Within r²SCAN, NdNiPbSn (space group Cmcm) is found to have a ρ of 9.24 g/cm3, a ΔE vs. competing phases of 45 meV per atom and an electronic density of states at the Fermi level N(EF) of 0.48 per eV per atom. V2O5 (space group Fdd2, No. 43) was studied in r²SCAN, where its ρ equals 2.35 g/cm3 and its cohesive energy Ec equals 5.79 eV per atom. Experimentally, V2O5 (Pmmn) has a cohesive energy of 5.56 eV per atom. Experimentally, V2O5 (shcherbinaite, Pmmn) has a density of 3.36 g/cm³ (synthetic). Within r²SCAN+rVV10, PdSe2 (space group C2/c) is found to have a ρ of 7.16 g/cm3, a cohesive energy Ec of 3.61 eV per atom and an electronic density of states at the Fermi level N(EF) of 0.043 per eV per atom. Measurements on PdSe2 (distorted pyrite-type orthorhombic, Pbca) find a density of 6.77 g/cm³. Cs2MnCrO4 (space group Cmc21, No. 36) was studied in r²SCAN+rVV10, where its ρ equals 4.72 g/cm3, its ΔE vs. competing phases equals 33 meV per atom and its cohesive energy Ec equals 4.56 eV per atom. Within GGA-PBE, PrIr2B2 (space group Fddd, No. 70) is found to have a ρ of 11.87 g/cm3 and an electronic density of states at the Fermi level N(EF) of 0.44 per eV per atom. Within r²SCAN+U, V3O5 (space group P21/c, No. 14) is found to have a ρ of 4.31 g/cm3. In experiments on V3O5 (P2/c), the density is 4.73 g/cm³. Within r²SCAN, Be(BF4)F (space group Cmc21, No. 36) is found to have a ρ of 2.17 g/cm3, a ΔE vs. competing phases of 12 meV per atom and a cohesive energy Ec of 5.26 eV per atom. Within r²SCAN+rVV10, Pt2ZrS6 (space group P-31m, No. 162) is found to have a ρ of 5.88 g/cm3, a ΔE vs. competing phases of 104 meV per atom and a cohesive energy Ec of 4.87 eV per atom. Within r²SCAN+rVV10, Rb2PdSe2 (space group Immm, No. 71) is found to have a ρ of 5.01 g/cm3, a ΔE vs. competing phases of -53 meV per atom and a cohesive energy Ec of 3.35 eV per atom. PbHCl (space group P4/nmm, No. 129) was studied in r²SCAN, where its ρ equals 6.989 g/cm3, its average distance from each atom to its closest neighbor equals 2.633 Å, its a equals 4.038 Å, its unit cell dimension c equals 7.099 Å and its mean distance between the hydrogen site and the 4 closest atoms equals 2.416 Å. Rb2CrSnTe4 (space group I222, No. 23) was studied in r²SCAN, where its ρ equals 4.79 g/cm3, its ΔE vs. competing phases equals 87 meV per atom and its cohesive energy Ec equals 2.85 eV per atom. Within r²SCAN, SrNiSi2 (space group Cmcm) is found to have a ρ of 4.61 g/cm3, a cohesive energy Ec of 4.47 eV per atom and an electronic density of states at the Fermi level N(EF) of 0.45 per eV per atom. Within r²SCAN, RbHg2 (space group P63/mmc, No. 194) (no spin) is found to have a ρ of 8.21 g/cm3, a cohesive energy Ec of 0.81 eV per atom and an electronic density of states at the Fermi level N(EF) of 0.47 per eV per atom. In the lab, RbHg2 (KHg2 type, Imma) shows a density of 8.06 g/cm³. NbTe4I (space group P-1) was studied in r²SCAN+D4, where its ρ equals 5.89 g/cm3 and its ΔE vs. competing phases equals 6 meV per atom. Mg3Zn (space group I4/mmm) was studied in r²SCAN, where its ρ equals 2.88 g/cm3, its cohesive energy Ec equals 1.65 eV per atom and its electronic density of states at the Fermi level N(EF) equals 0.345 per eV per atom. Measurements on Mg3Zn (amorphous) find a density of 2.65 g/cm³ (metallic glass). Within r²SCAN+D4, S18Cl2 (space group C2, No. 5) is found to have a ρ of 2.01 g/cm3 and a ΔE vs. competing phases of 22 meV per atom.